Calculated properties

Mg₁₄MnFeO₁₆ (space group Pmmm, no. 47) was studied in r²SCAN+U, where its shear modulus equals 122 GPa, its Young's modulus equals 293 GPa, its Poisson ratio equals 0.21, its density equals 3.86 g/cm³, its hydrostatic bulk modulus equals 166 GPa and its universal anisotropy index equals 0.13.
SrSc₂S₄ (space group Pnma, no. 62) was studied in r²SCAN + spin-orbit coupling, where its valence spin splitting equals 0.00 meV, its valence spin splitting coefficient α equals 0.00 eV Å, its conduction spin splitting equals 0.00 meV and its conduction spin splitting coefficient α equals 0.00 eV Å.
Within r²SCAN + spin-orbit coupling, electron carriers in RbSc₅Te₈ (space group C2/m, no. 12) (remark: The undoped crystal's own electrons and holes change the coefficient by 10 μV/K or more up to 10¹⁹ per cm³ at 600 K and up to 10²⁰ at 900 K, and the second set's often at heavier doping and lower temperature too. Those values, of which some even have their sign reversed, hang on the gap, and on giving electrons and holes the same relaxation time. r2SCAN usually makes a gap too narrow. HSE06 gives these bands a gap of 0.71 eV) is found to have a highest power factor over relaxation time (300 K) of 12 ×10¹⁰ W/(m K² s), a highest power factor over relaxation time (600 K) of 23 ×10¹⁰ W/(m K² s) and a highest power factor over relaxation time (900 K) of 30 ×10¹⁰ W/(m K² s).
Within HISS, Pd₂CuSn₄ (space group R3̄m, no. 166) (at 3 GPa) is found to have a theoretical band gap of 0.0 eV.
Within r2SCAN meta-GGA, Sc₄Ga₃ (space group R3̄, no. 148) is found to have a states at the Fermi level of 0.72 per eV per atom.
Within r2SCAN meta-GGA, CaGaSn₂ (space group I4/mmm, no. 139) is found to have a colour CIELAB (L*) of 91, a colour CIELAB (a*) of -3, a colour CIELAB (b*) of 3 and a colour CIELAB (C*) of 4.
Within r²SCAN+rVV10, rhombohedral RbLaO₂(101̄4) with a cubic SrS(100) overlayer is found to have a work of separation of 0.398 J/m², a shortest distance across of 2.49 Å and an interface dipole of 0.769 eV.
WMn₂B₄ (space group Immm, no. 71) was studied in GGA-PBEsol, where its electron phonon coupling lambda (carriers by spin, minority) equals 0.48 and its transport electron phonon coupling (carriers by spin, minority) equals 0.51.
Within r2SCAN meta-GGA, Ga₈SbAs₇ (space group F4̄3m, no. 216) is found to have a theoretical band gap with spin-orbit coupling of 0.41 eV.
Within r²SCAN+U+rVV10, K₂NiBr₆ (space group Fm3̄m, no. 225) is found to have a nearest neighbours (Ni–Br) of 2.43 Å and a nearest neighbours (K–Br) of 3.54 Å.
As₂OS₂ (space group P1̄, no. 2) was studied in r²SCAN+rVV10, where its elastic constant (C11) equals 41.2 GPa, its elastic constant (C12) equals 9.6 GPa, its elastic constant (C13) equals 7.3 GPa, its elastic constant (C22) equals 48.1 GPa, its elastic constant (C23) equals 13.3 GPa and its elastic constant (C33) equals 42.4 GPa.
Within r2SCAN meta-GGA, LaNiIn₆ (space group P4/mmm, no. 123) is found to have an elastic constant (C11) of 103 GPa, an elastic constant (C12) of 36.5 GPa, an elastic constant (C13) of 53.9 GPa, an elastic constant (C33) of 93.4 GPa, an elastic constant (C44) of 31.0 GPa and an elastic constant (C66) of 34.6 GPa.
Within r²SCAN+rVV10, cubic GeTe(110) with a c-BN(110) overlayer is found to have a work of separation of 0.30 J/m², a shortest distance across of 3.28 Å and an interface dipole of -0.02 eV.
La2MnO6 (space group C2/c) was studied in r²SCAN+U, where its largest spin moment within a sphere equals 0.87 μB.
Rh6Sn4B (space group P63/mmc) was studied in r2SCAN meta-GGA, where its width of hyperbolic range equals 0.00 eV and its mean interband ε2 from 800 to 2500 nm equals 33.
CuSc6S5 (space group C2/m) was studied in r2SCAN meta-GGA, where its states at the Fermi level per eV per atom of its element (Cu 3d) equals 0.062, its states at the Fermi level per eV per atom of its element (Sc 3d) equals 0.55 and its states at the Fermi level per eV per atom of its element (S 3p) equals 0.055.